{"formula": "KLi2Sb", "sg": "R-3m", "xc": "mBEEF", "directionally averaged hole effective mass (harmonic mean) [m_e]": 0.367}
{"formula": "ZnInGaSe3Te", "sg": "P1", "case": "+2.4% uniaxial strain along [100]", "xc": "PBEsol+D3(BJ)", "directionally averaged hole effective mass (harmonic mean) [m_e]": 0.289}
{"formula": "rhombohedral USrO4", "xc": "mBEEF", "directionally averaged hole effective mass (harmonic mean) [m_e]": 1.559}
{"formula": "B3PAsSb", "sg": "P3m1", "xc": "r²SCAN", "directionally averaged hole effective mass (harmonic mean) [m_e]": 0.253, "GH [GPa]": 121.7, "Young's modulus (Voigt–Reuss–Hill average) [GPa]": 279.6, "elastic stiffness c11 [GPa]": 301.0, "elastic stiffness c12 [GPa]": 51.30}
{"formula": "MgHF", "sg": "Pmn21", "xc": "PBEsol", "directionally averaged hole effective mass (harmonic mean) [m_e]": 1.244, "median of the energy distribution of optical transitions [eV]": 8.415}
{"formula": "InAlO3", "sg": "R3m", "xc": "r2SCAN+rVV10", "remark": "doubtful", "directionally averaged hole effective mass (harmonic mean) [m_e]": 1.494}
{"formula": "GaAl3As3Sb", "sg": "Cm", "xc": "PBEsol", "directionally averaged hole effective mass (harmonic mean) [m_e]": 0.179, "GH [GPa]": 37.13, "Young's modulus (Voigt–Reuss–Hill average) [GPa]": 93.86, "Poisson's ratio (Voigt–Reuss–Hill average)": 0.264, "Vickers hardness (empirical model) [GPa]": 5.606}
{"formula": "SrCaTi4O10", "sg": "P1", "case": "-3% biaxial strain in (100), no Poisson relaxation", "xc": "PBEsol", "remark": "doubtful", "directionally averaged hole effective mass (harmonic mean) [m_e]": 1.181}
{"formula": "NaZrPO5", "sg": "C2/c", "xc": "PBEsol", "remark": "doubtful", "directionally averaged hole effective mass (harmonic mean) [m_e]": 0.846}
{"formula": "AgAlTe2", "sg": "P-4m2", "xc": "LAK", "directionally averaged hole effective mass (harmonic mean) [m_e]": 0.314}
{"formula": "Rb2NaRhI2Br4", "sg": "C2/m", "xc": "optB88-vdW", "remark": "doubtful", "directionally averaged hole effective mass (harmonic mean) [m_e]": 3.009}
{"formula": "AuAlS2", "sg": "Pccm", "xc": "r2SCAN+rVV10", "directionally averaged hole effective mass (harmonic mean) [m_e]": 0.314, "E − E(R-3m) [meV atom⁻¹]": 61.80}